PaCeS₃ [Pnma, orthorhombic]
functional: r²SCAN
unit-cell volume (Z = 4): 468.0 Å³

ilmenite-type zinc metatitanate
functional: HSE
cell volume V (hexagonal axes, Z = 6): 310.5 Å³
volume per atom: 10.35 Å³

SnLi₂GeS₄ [I4̄2m, tetragonal]
functional: r²SCAN
volume of the conventional unit cell (16 atoms): 326.0 Å³
volume per atom: 20.38 Å³

In₃Al₃Co₈Mn₂ [Pm, monoclinic]
functional: r²SCAN
unit cell volume (16 atoms): 206.4 Å³

WCo₂Na₂O₆ [R3m, rhombohedral]
functional: r²SCAN+U
unit cell volume (hexagonal axes): 871.2 Å³
number of atoms in the cell: 66

Se [C2/m]
functional: r²SCAN+rVV10
cell volume V: 152.9 Å³
number of atoms in the cell: 6
volume per atom: 25.48 Å³

SnPtMgLi [F4̄3m, cubic]
functional: r²SCAN
unit cell volume (16 atoms): 268.5 Å³

VZrHf₅Sb₂ [Amm2, orthorhombic]
functional: MACE-MPA-0 (machine-learned potential)
unit cell volume: 382.5 Å³
number of atoms in the cell: 18
volume per atom: 21.25 Å³